Calculated properties

1. tetragonal CaLa₂Sb₂ (space group I4/mmm): r2SCAN+rVV10 unit cell volume (Z = 4) 663.6 Å³
2. tetragonal Co₂Fe₅Ni₃ (space group P4/mmm): MACE-MPA-0 (machine-learned potential) volume of the unit cell (10 atoms) 114.8 Å³
3. monoclinic Hf₇N₁₆Ti₅ (space group Pm): HSE06 hybrid DFT unit cell volume 312.4 Å³, number of formula units Z 1
4. MgSiO3 (space group Pbca): DFT (PBEsol) unit cell volume (Z = 16) 836.4 Å³
5. tetragonal Ni₃Np₂P₄ (space group P-4m2): r2SCAN meta-GGA volume of the conventional unit cell (Z = 1) 139.6 Å³
6. trigonal As₂BaO₈Zr (space group P-3): HSE06 hybrid DFT cell volume (Z = 1) 194.5 Å³
7. tetragonal IrMo (space group P4/mmm): DFT (PBEsol) volume of the conventional unit cell 29.09 Å³, number of formula units Z 1
8. monoclinic AsCu₄O₃₂W₈Y₃ (space group C2): HSEsol volume of the unit cell (Z = 2) 1149 Å³, volume per atom 11.97 Å³
9. tetragonal CGeSi₄Sn₂ (space group P-4m2): DFT (PBEsol) volume of the conventional unit cell 163.9 Å³, number of formula units Z 1, volume per atom 20.49 Å³
10. monoclinic ordered In₀.₅GaAl₀.₅PN (space group Pm): MACE-MPA-0 (machine-learned potential) unit cell volume (8 atoms) 133.6 Å³
11. hexagonal CuGaZr (space group P6₃/mmc): PET-OMat-S (machine-learned potential) unit-cell volume (Z = 2) 100.1 Å³, volume per atom 16.69 Å³
12. KInS2 (space group Pna21): DFT (PBEsol) conventional cell volume (Z = 4) 446.4 Å³
13. Ta4Al2CN (space group P312): PET-OMat-S (machine-learned potential) volume of the conventional unit cell 344.3 Å³, number of atoms in the cell 24, volume per atom 14.34 Å³
14. Gd3ScO (space group Pm-3m): HSE06 hybrid DFT (remark: not the ground state) unit cell volume (5 atoms) 123.7 Å³
15. CdSnF6 (space group P312): DFT (PBEsol) cell volume (8 atoms) 118.5 Å³
16. orthorhombic AgCuSc₂Sr₂Te₆ (space group Amm2): r2SCAN meta-GGA unit cell volume 691.8 Å³, number of formula units Z 2, volume per atom 28.83 Å³
17. orthorhombic CuNbS₃ (space group Pnma): r2SCAN meta-GGA unit cell volume (Z = 4) 399.8 Å³
18. Fe (space group I4/mmm): MEAM (force field) (remark: doubtful) conventional cell volume 23.54 Å³, number of atoms in the cell 2, volume per atom 11.77 Å³
19. rhombohedral P (space group R-3m): DFT-LDA cell volume (hexagonal axes, 24 atoms) 525.1 Å³
20. octahydridosilsesquioxane (Si2O3H2) (space group R-3): r2SCAN+D3(BJ) volume of the unit cell (hexagonal axes) 1004 Å³, number of atoms in the cell 84, volume per atom 11.95 Å³
21. Sr2CuSi (space group R3m): r2SCAN meta-GGA unit cell volume (hexagonal axes) 380.8 Å³, number of formula units Z 3
22. Ag3NbTe3S (space group R3m): DFT (PBE) volume of the unit cell (hexagonal axes) 764.6 Å³, number of formula units Z 3
23. tetragonal AlCdInSe₄ (space group I-4): DFT (PBEsol) conventional cell volume (14 atoms) 378.4 Å³
24. orthorhombic Cr₂F₅Tl (space group Immm): r2SCAN+U cell volume 277.9 Å³, number of atoms in the cell 16, volume per atom 17.37 Å³
25. orthorhombic N₂SiZn (space group Pna2₁): r2SCAN meta-GGA conventional cell volume (16 atoms) 164.5 Å³
26. monoclinic ordered Sc₀.₆Al₀.₂Ga₀.₂N (space group Cm): PET-OMat-S (machine-learned potential) conventional cell volume 213.1 Å³, number of atoms in the cell 20
27. TiO2(B) (space group C2/m): r2SCAN meta-GGA volume of the conventional unit cell 286.8 Å³, number of atoms in the cell 24
28. hexagonal C₂Hf₃In (space group P6₃/mmc): r2SCAN meta-GGA cell volume (12 atoms) 190.8 Å³
29. L12 Rh₃Ta (space group Pm-3m): r2SCAN meta-GGA unit-cell volume 57.93 Å³, number of atoms in the cell 4, volume per atom 14.48 Å³
30. zircon-type CrO₄Y: PET-OMat-S (machine-learned potential) cell volume V 324.8 Å³, number of atoms in the cell 24
31. trigonal Ag₃Ca₂ (space group P-3m1): PET-MAD-S 1.6 (machine-learned potential) cell volume (Z = 1) 134.3 Å³
32. trigonal CuLuS₂ (space group P3m1): HSE06 hybrid DFT unit cell volume 79.61 Å³, number of formula units Z 1